First-principles data

rev-vdW-DF2 predicts that perovskite KCoF3 has a spin contribution to the Co magnetic moment of 2.47 μB. Experimentally, it has an ordered moment of 3.3 μB (perovskite, for Co).